Formula  Space group  Case  Functional  Result
Sr3Al2O6  R32  -  an optimally tuned hybrid (PBE-based, with a spin-orbit correction)  computed Eg,dir − Eg,fund (OT hybrid functional) 0.06 eV
trigonal Hf2Te3Se  #164  -  r2SCAN+rVV10  ⟨q_Bader⟩(Hf) 1.88 e; ⟨q_Bader⟩(Te) -0.89 e; ⟨q_Bader⟩(Se) -1.09 e
tetragonal BiMgO2F  #99  electron transport  r2SCAN with spin–orbit coupling  (S²σ/τ)_max at T = 300 K 2.6 ×10¹⁰ W/(m K² s); (S²σ/τ)_max at T = 600 K 7.3 ×10¹⁰ W/(m K² s); (S²σ/τ)_max at T = 900 K 13 ×10¹⁰ W/(m K² s)
monoclinic AgAuCdO2  #15  -  DFT (r2SCAN)  CBM effective mass 1.07 m_0
tetragonal HfCuSiAs  #129  -  DFT-PBEsol  shear modulus μ 83 GPa; E-modulus 208 GPa
triclinic MnVWO6  #2  -  r2SCAN+U  closest V–O contact distance 1.76 Å; closest W–O contact distance 1.84 Å; closest Mn–O contact distance 2.16 Å
Ba2TiGe2O8  P4bm  -  r2SCAN shifted to the HSE06 gap  photon energy at which the direct absorption coefficient reaches 1 μm⁻¹ 5.69 eV; computed excess of the optical onset over the energy gap 0.09 eV; photon energy at which the direct absorption coefficient reaches 10 μm⁻¹ 6.11 eV; linear absorption coefficient (direct transitions, 589 nm) 0.00 per μm; theoretical maximum power conversion efficiency of a 0.5 μm thick solar cell from direct absorption 0.0 %
SrAgIn4  Cmcm  -  DFT (r2SCAN)  coherence length ξ of the defect-free superconductor calculated with the r2SCAN functional 1073 nm; r2SCAN London penetration depth λL in the clean limit 53 nm; λep⟨(ħω)²⟩ with the r²SCAN functional 44 meV²; logarithmic average phonon frequency ω_log in r2SCAN 7.3 meV; Jd (clean limit) 3.3 MA/cm²
tetragonal Ti2CoB2  #127  -  DFT (r2SCAN)  spontaneous magnetization 0.26 T; spin polarisation at the Fermi level 51 %
BaSi6ON8  Imm2  -  hybrid DFT (HSE06)  optical dielectric constant 3.87; refractive index 1.97; n_max − n_min 0.016; reflectance in the transparent region below the gap 0.106; electronic part of the polarisability (αel) 22.3 Å³ per formula unit
orthorhombic SrDyAuSe3  #62  -  r2SCAN+rVV10  calculated density 7.60 g/cm³; E_hull (compound itself excluded from the hull) 47 meV/atom
Mg2Hg  R-3m  -  DFT (r2SCAN)  spectral width of the hyperbolic region 0.00 eV; CIELAB chroma 1; CIELAB lightness 95; redness (a*) 0.00; colour coordinate b* 1; minimum plasma frequency over polarization directions 6.86 eV
cubic Hg3BeTe4  #215  -  r2SCAN+rVV10  αV/3 at 1000 K 7.8 10⁻⁶/K; αV/3 at 1300 K 7.8 10⁻⁶/K
orthorhombic Ba2PtSi3  #69  -  DFT (r2SCAN)  elastic tensor component C44 30.6 GPa; elastic tensor component C55 48.2 GPa; elastic tensor component C66 29.2 GPa
tetragonal Ru2CoNiAl4  #99  -  PET-OMat-S (machine-learned potential)  bulk modulus 176 GPa
hexagonal Mo4ZnInC2  #187  -  hybrid DFT (HSE06)  E_form -0.01 eV atom⁻¹